Simulation summary

DFT-r2SCAN run on CoNiSi (Pnma), neutral Si vacancy, Si-rich finished: formation energy = 2.58 eV
DFT-r2SCAN run on SrAgIn₃ intermetallic (Cmcm) finished: mean Bader charge (Sr) = 1.41 e, mean Bader charge (Ag) = -0.75 e, mean Bader charge (In) = -0.22 e
DFT-r2SCAN run on TiCoSi (titanium cobalt silicide) (Pnma), Co/Si site exchange, charge: 0 finished: energy to exchange two nearby atoms = 2.67 eV
DFT-r2SCAN run on Sc₅RuZn₄ intermetallic (P4/mmm) finished: resistivity times mean free path along worst axis = 13.7 ×10⁻¹⁶ Ω m²
DFT-r2SCAN run on Zr(SeO₄)₂ (Pnma) finished: distance to the next valence band = 0.00 eV
DFT-r2SCAN run on CaCu₃Mn₂Ru₂O₁₂ (Pn3̄), wavelength: 633, thickness: 10 finished: mean absorption of a small sphere in water from 400 to 700 nm = 15.5 μm² per μm³, mean absorption of a small sphere in water from 700 to 1350 nm = 6.6 μm² per μm³, mean ε2 of the transitions between bands from 800 to 2500 nm = 8.6
B3LYP run on InAl₂N₃ (indium aluminum nitride) (P3̄m1), +3% uniaxial strain along [1-100], other dimensions held finished: computed smallest direct gap = 4.264 eV
r2SCAN+U run on Mo₈O₂₃ (molybdenum oxide) (P2/c) finished: nearest neighbours (Mo–O) = 1.70 Å
DFT-r2SCAN run on Ba₂Si₅N₈ (Pmn2₁) finished: rms displacement along one axis at 0 K (Ba) = 0.035 Å, rms displacement along one axis at 0 K (Si) = 0.038 Å, rms displacement along one axis at 0 K (N) = 0.052 Å
DFT-HSE06 run on C₆H₄O₄N₂·H₂O (P1̄) finished: computed least direct gap = 3.87 eV
DFT-r2SCAN run on Sr₃MgIn₂ intermetallic (P4/mmm) finished: shear modulus = 16.9 GPa, Young's modulus = 41.8 GPa, Poisson ratio = 0.24, density = 4.15 g/cm³, hydrostatic bulk modulus = 27.0 GPa, universal anisotropy index = 2.3
DD-RSH-CAM run on monoclinic Cu₂GeS₃ (Cc), Hᵢ finished: transition level above valence band (+1/-1) = 1.02 eV, transition level below conduction band (+1/-1) = 0.47 eV
DFT-r2SCAN run on V₈AlGe₂ (vanadium aluminum germanide) (C2/m) finished: states at the Fermi level = 0.54 per eV per atom
DFT-r2SCAN run on Co₃Ni₄ intermetallic (I4/mmm) finished: interband ε2 (0.5 eV) = 66, interband ε2 (0.75 eV) = 56, interband ε2 (1 eV) = 36, interband ε2 (1.25 eV) = 28, interband ε2 (1.5 eV) = 24, interband ε2 (2 eV) = 21
r2SCAN-L run on RhCo6 (C2/m) finished: net magnetic moment = 1.57 μB per atom
r2SCAN with HSE06 band edges run on HgP₂ (mercury phosphide) (P4₃2₁2), Ge_P, site 8b at 0.19 0.71 0.43 finished: emission width at 300 K (electron capture at charge 0) = 0.22 eV
r2SCAN+rVV10 run on Ca₄BiSbO (I4mm) finished: isochoric specific heat at 298 K = 0.322 J/(g K)
r2SCAN + SOC run on CrB-type VB (remark: The undoped crystal's own electrons and holes change the coefficient by 10 μV/K or more up to 10²¹ per cm³ at 300 K, up to 10²¹ at 600 K and up to 10²¹ at 900 K, and the second set's often at heavier doping and lower temperature too. Those values, of which some even have their sign reversed, hang on the overlap, and on giving electrons and holes the same relaxation time. r2SCAN can close a real gap. HSE06 gives these bands no gap) finished: undoped Seebeck coefficient (300 K) = -19 μV/K, undoped Seebeck coefficient (600 K) = -31 μV/K, undoped Seebeck coefficient (900 K) = -38 μV/K
vdW-DF-C09 run on SrMg₄Ag₂ intermetallic (P4₂/mnm), (001) face, 11.4 Å film (remark: doubtful: it includes the strain energy of another functional's geometry) finished: surface energy = 1.07 J/m²
r2SCAN with HSE06 band edges run on Rb2In2(Te4O10)(TeO3)2 (P-1), O vacancy, site 2i at 0.27 0.89 0.15 (remark: further charges may be stable) finished: transition level above valence band (+2/+1) = 1.89 eV, transition level below conduction band (+2/+1) = 2.42 eV, transition level above valence band (+1/0) = 2.21 eV, transition level below conduction band (+1/0) = 2.09 eV
evGW0@r2SCAN run on RbAuC₂ (rubidium gold carbide) (P4₂/mmc) finished: computed band gap = 3.87 eV
r2SCAN+rVV10 run on Co₃Ta₄Se₁₂ (cobalt tantalum selenide) (P1̄) finished: hole mass (at 2° from a) = 0.16 m_e, hole mass (at 2° from the normal to the ac plane) = 5.1 m_e, hole mass (normal to the ab plane) = 11 m_e
DFT-HSE06 run on YAlO₃ (yttrium aluminum oxide) (Cmcm) finished: computed band gap = 4.58 eV
DFT-r2SCAN run on LuMoO₄ (lutetium molybdenum oxide) (P1̄) finished: mean linear thermal expansion at 300 K in the full quasi-harmonic approximation by r2SCAN = 5.9 10⁻⁶/K, share of the positive part of the expansion at 300 K that modes with a negative Grüneisen parameter cancel, by r2SCAN = 3 %